We ran r²SCAN on monoclinic LaMgNaO$_{6}$Te [#11] (remark: has imaginary modes) and found that its most negative phonon frequency is -78 1/cm, its highest lattice vibrational frequency is 862 1/cm and its highest long-wavelength LO phonon frequency ω$_{LO}$ is 861 1/cm.
We ran r²SCAN on ThAm2O6 [P-3m1] and found that its first-neighbor distance r(Am–O) is 2.30 Å and its first-neighbor distance r(Th–O) is 2.38 Å.
We ran r²SCAN on monoclinic AgBaGa [#12] and found that its formation energy from the elements is -0.4 eV per atom.
We ran PBEsol on WV4 [I4/m] (+2% biaxial strain in the (001) plane) and found that its density of states within about 0.2 eV of the Fermi energy is 1.435 states/eV per atom, its E(ε) − E(0) is 11.27 meV per atom and its average in-plane stress (σ$_{xx}$ + σ$_{yy}$)/2 (tensile > 0) is 6.269 GPa.
When triclinic AsS$_{4}$Y [#2] is calculated with r2SCAN+D3(BJ) (remark: doubtful), the harmonic average of the effective mass of holes over crystal directions is 1.535 m_0.
We ran r2SCAN+rVV10 on orthorhombic BaGa$_{2}$Se$_{4}$ [#66] (T/K = 600) and found that its lattice thermal conductivity κ$_{L}$ of an individual 100 nm crystallite along the a axis is 1.6 W m⁻¹ K⁻¹, its lattice contribution to the thermal conductivity along b within one grain of size 100 nm is 0.80 W m⁻¹ K⁻¹ and its c-axis lattice thermal conductivity of a single 100 nm grain is 0.63 W m⁻¹ K⁻¹.
When tetragonal AlInP$_{2}$ (112) [zincblende (110)] with a cubic NiSi$_{2}$ (111) overlayer is calculated with r2SCAN+rVV10, the shortest interfacial contact distance is 2.26 Å and the interfacial dipole is -0.0354 eV.
When NaGa3Te5 [R32] is calculated with r2SCAN+rVV10 shifted to the HSE06 gap, the calculated offset of the absorption onset above the band gap is 0.16 eV, the photon energy hν at the 10 per micron onset of direct absorption is 2.68 eV, the α$_{dir}$(589 nm) is 2.3 per μm and the ideal solar conversion efficiency of a 0.5 micron thick PV cell without phonon-assisted absorption is 20.7 %.
When tetragonal Cu$_{4}$PdSi$_{3}$Sr$_{2}$ [#115] is calculated with r²SCAN, the resistivity–mean free path product along the worst axis is 38.5 ×10⁻¹⁶ Ω m².
When ZnAl2S4 [I-4] is calculated with r²SCAN, the vibrational free energy F$_{vib}$ at T = 50 K is 50 meV per atom, the vibrational free energy F$_{vib}$ at T = 100 K is 47 meV per atom, the vibrational free energy F$_{vib}$ at T = 200 K is 35 meV per atom, the vibrational free energy F$_{vib}$ at T = 298 K is 14 meV per atom, the vibrational free energy F$_{vib}$ at T = 600 K is -90 meV per atom and the vibrational free energy F$_{vib}$ at T = 1000 K is -286 meV per atom.
When a missing Zn atom in trigonal SSeZn$_{2}$ [#156] (position 1a, x/a = 0, y/b = 0, z/c = 0) is calculated with r2SCAN with HSE06 band edges, the PL FWHM (300 K, electron capture, initial charge -1) is 0.36 eV.
We ran r2SCAN+U on CsNp(SO4)2 [P21/c] and found that its first-neighbor distance r(S–O) is 1.47 Å, its first-neighbor distance r(Np–O) is 2.47 Å and its first-neighbor distance r(Cs–O) is 3.13 Å.